Computed values

* SrCaVO4 (I4mm): DFT-PBE volume of the unit cell 178.1 Å³, number of formula units Z 2
* TaWSi₄ (Cmme): PET-OMAD-S (machine-learned potential) conventional cell volume (Z = 4) 332.9 Å³, volume per atom 13.87 Å³
* Pd₄Y₃As₄ (Immm): DFT-r2SCAN unit cell volume 413.6 Å³, number of formula units Z 2
* TiScN₂ (P4/mmm): PET-OMAD-S (machine-learned potential) volume of the conventional unit cell (4 atoms) 40.47 Å³
* LiBaLaHf3O9 (P3m1): MACE-MPA-0 (machine-learned potential) volume of the unit cell (15 atoms) 214.3 Å³, volume per atom 14.29 Å³
* YBi6SbS12 (P21/m): r²SCAN+rVV10 unit cell volume (40 atoms) 976.8 Å³
* Ir₅TiP (P4/mmm): PET-OMat-S (machine-learned potential) volume of the unit cell (7 atoms) 102.5 Å³
* Al₂Ca₂Se₅ (P3̄m1): MACE-MPA-0+D3(BJ) (machine-learned potential) unit cell volume 231.5 Å³, number of formula units Z 1